According to HSE06, ThCr2Si2-type SrCo2Si2 has a volume per atom of 16 Å³ per atom.
According to r²SCAN with HSE06 band edges, a Mg_Tb center in Tb2S3 (No. 62) (Wyckoff position 4c at (0.01, 0.25, 0.19), growth conditions giving the defect its lowest formation energy) has a defect formation energy ΔHD,q (q = +1, EF = EV) of 0.97 eV, a defect formation energy ΔHD,q (q = 0, EF = EV) of 1.31 eV and a defect formation energy ΔHD,q (q = -1, EF = EV) of 1.72 eV.
According to Boltzmann equation in PET-MAD, on a structure that the potential relaxed and DFT didn't, BeHfMo3O8 (No. 186) (temperature: 300) has a relative coherence contribution to the lattice thermal conductivity at 300 K (BTE, machine-learned potential) of 2.79 %, a relative weight of the four-phonon channel in the scattering of phonons that carry heat, from MLIP-based Boltzmann transport at 300 K of 4.3 %, a mean free path above which phonons carry half of the heat at 300 K (Boltzmann transport, machine-learned potential) of 64.7 nm, an a-axis lattice thermal conductivity at 300 K (BTE, machine-learned potential) of 7.53 W m-1 K-1, a lattice thermal conductivity along the b axis at 300 K from the Boltzmann transport equation with a machine-learning potential of 7.53 W m-1 K-1 and a c-axis phonon thermal conductivity κph at T = 300 K (Boltzmann transport equation, MLFF) of 5.82 W m-1 K-1.
According to r²SCAN + SOC, CrFeAlB2 (No. 38) has an orbital contribution to the Cr magnetic moment with spins oriented along the c axis of 0.003 μ_B and an orbital moment μL of Cr for b-axis magnetisation of 0.003 μ_B.
According to r²SCAN shifted to the HSE06 gap, Rb4Sr3UO8 (No. 166) has a computed absorption edge offset above Eg of 0.10 eV, an energy at which direct absorption first reaches 10 per micrometre of 4.99 eV, a direct optical absorption coefficient α at λ = 589 nm of 0.00 per μm and a maximum theoretical PV efficiency for a 0.5-micrometer-thick absorber (direct absorption only) of 5.2 %.
At the r2SCAN level, NbMn2Ni9 (No. 123) shows a compression modulus of 199 GPa.
According to r2SCAN, Ti4GaC3 MAX phase has an electronic DOS at the Fermi energy of 0.22 per eV per atom.
At the r2SCAN level, PdCuZn2 (No. 59) shows an a-axis length of 4.339 Å, a unit-cell parameter b of 5.432 Å, a lattice parameter c of 4.507 Å, a crystal density of 9.403 g/cm^3 and an average nearest-neighbour interatomic distance of 2.615 Å.
At the r2SCAN level, Na2ScCrS4 (P2/m) shows a net spin moment of 0.0 μB/atom.
According to r²SCAN+rVV10, a (213)-oriented chalcopyrite MgSnSb2 surface (remark: may be polar) has an E_surf of 0.7 J m-2.
According to r2SCAN, Pt5B2 (No. 15) has a C46 of -3.6 GPa.
According to r2SCAN, CuBS2 (No. 122) (remark: without LO-TO splitting) has an ω_max(Γ) of 654 cm-1.